compound & space group & theory & remark & result \\
\hline
Fe2Ta2TeSe5 & Pm & r²SCAN+D3(BJ) & not the ground state & magnetic moment 5.84 μB per formula unit \\
monoclinic Cs$_3$Rb$_2$Au$_5$ & C2/m, monoclinic & PBE & - & total spin moment 0.00 μB/formula unit \\
L12 Ni3Mn & Pm-3m & LDA & - & magnetic moment 4.67 μB/formula unit \\
orthorhombic CrIr$_2$V$_3$O$_{12}$ & Cmm2, orthorhombic & r²SCAN+U & the magnetic order is undecided & total magnetic moment 0.00 μB per formula unit \\
orthorhombic FeZrN$_2$Cl & F222, orthorhombic & PBEsol & - & total magnetic moment 0.00 μB/formula unit \\
tetragonal Li$_4$WO$_5$ & I4, tetragonal & r²SCAN & - & total moment μ$_{tot}$ 0.00 μB per formula unit \\
Nb3Pd4C3 & P4/nmm & r²SCAN & - & net magnetic moment 0.00 μB per formula unit \\
tetragonal Ti$_3$Fe$_3$C & P4/nmm, tetragonal & r²SCAN & - & net magnetic moment 3.89 μB/formula unit \\